| crystal | space group | system | method | unpaired electron number in the q = 0 state | unpaired electron number in the q = -1 state |
|---|---|---|---|---|---|
| cubic FeSe2 | Pa-3 | Se-site As | r2SCAN with HSE06 band edges | 1 | 0.00 |